Task: estimate the r²SCAN+DMFT at 600 K with a fixed double counting result for VCr8 (I4/mmm) (remark: with mostly assumed scattering).
Answer: κel (DMFT, PM phase, T = 600 K) 61.2 W m-1 K-1